tetragonal Li6CuCl8 [I4/mmm] by r2SCAN+U => cell volume V 533.7 Å³, number of atoms in the cell 30
alpha-quartz SiO2 [P3221] by SCAN+rVV10 => volume of the unit cell (9 atoms) 110.8 Å³
antifluorite dilithium telluride by PET-MAD-S 1.6 (machine-learned potential) => unit cell volume 274.0 Å³, number of atoms in the cell 12
Mn3Al2Si3O12 [Ia-3d] by r2SCAN+U => cell volume (Z = 8) 1570 Å³
clausthalite (lead monoselenide) by LAK => volume of the unit cell (Z = 4) 253.4 Å³, volume per atom 31.67 Å³
cubic calcium boride [Pm-3m] by rVV10 => unit cell volume (7 atoms) 71.02 Å³
orthorhombic manganese disulphide [Pnnm] by SevenNet-l3i5 (machine-learned potential) => unit cell volume 85.05 Å³, number of formula units Z 2
rhombohedral Ta2PtTi3 [R-3m] by PBEsol => cell volume (hexagonal axes) 295.1 Å³, number of formula units Z 3
LaLu2F3At6 [Cm] by HSE06+D3(BJ) => unit cell volume (24 atoms) 687.6 Å³
monoclinic Ta4VFe [C2/m] by PBEsol => cell volume V 186.5 Å³, number of formula units Z 2
C54 titanium disilicide by PET-OMat-S (machine-learned potential) => volume of the conventional unit cell (Z = 8) 339.3 Å³
monoclinic Ag2CdSiS3Te [Cm] by PBEsol => unit-cell volume (16 atoms) 373.7 Å³
cubic Al2Ge2O7 [Fd-3m] by TM => volume of the unit cell 820.1 Å³, number of formula units Z 8, volume per atom 9.319 Å³
thortveitite-type scandium pyrosilicate by SevenNet-l3i5 (machine-learned potential) => conventional cell volume 260.2 Å³, number of formula units Z 2, volume per atom 11.83 Å³
tetragonal SrPbTi2O6 [I4mm] by MACE-MPA-0 (machine-learned potential) => cell volume V 254.4 Å³, number of formula units Z 2, volume per atom 12.72 Å³
monoclinic Te3O7 [C2/c] by HSE06+D3 => unit cell volume (40 atoms) 508.0 Å³, volume per atom 12.70 Å³
tetragonal NbRu3Ge2 [P4/mmm] by r²SCAN => volume of the unit cell 85.74 Å³, number of formula units Z 1, volume per atom 14.29 Å³
orthorhombic carbon dioxide [Pna21] by r²SCAN => cell volume V (Z = 4) 90.14 Å³
orthorhombic CrRuO5 [Pnma] by r2SCAN+rVV10 => cell volume V (28 atoms) 356.4 Å³
orthorhombic W2TaSi6 [Fmmm] by PBE+rVV10L => unit cell volume (36 atoms) 502.3 Å³
Mg3BN3 [P63/mmc] by mBEEF => volume of the conventional unit cell 171.9 Å³, number of formula units Z 2, volume per atom 12.28 Å³
MgBi2SnO6 [R3] by LDA => cell volume (hexagonal axes, 30 atoms) 384.8 Å³
tetragonal manganese gallium sulfide [I-4] by r²SCAN => cell volume V (14 atoms) 306.2 Å³, volume per atom 21.87 Å³
T′-Nd2CuO4 [I4/mmm] by r2SCAN+D4 => unit cell volume 190.0 Å³, number of formula units Z 2
orthorhombic Sc2AgLi [Cmcm] by PBEsol => conventional cell volume 311.7 Å³, number of atoms in the cell 16
rhombohedral sodium yttrium oxide [R-3m] by PBEsol => unit cell volume (hexagonal axes, 12 atoms) 164.0 Å³, volume per atom 13.66 Å³
Ga3Sn [Cm] by MACE-MPA-0 (machine-learned potential) => unit cell volume (Z = 2) 183.1 Å³
ScZrP2 [P4/mmm] by LDA => unit-cell volume 70.39 Å³, number of formula units Z 1
orthorhombic ordered Ta0.5Nb0.5Au4 [Cmmm] by PET-OMAD-S (machine-learned potential) => unit-cell volume 339.1 Å³, number of atoms in the cell 20
rhombohedral PbCd5Te5S [R3] by r²SCAN => unit cell volume (hexagonal axes) 1251 Å³, number of formula units Z 3, volume per atom 34.76 Å³
trigonal ordered SnSSe0.5Te0.5 [P3m1] by LDA => unit cell volume (6 atoms) 146.0 Å³
monoclinic InTlAlAs3 [Cm] by PBEsol => unit cell volume 322.5 Å³, number of atoms in the cell 12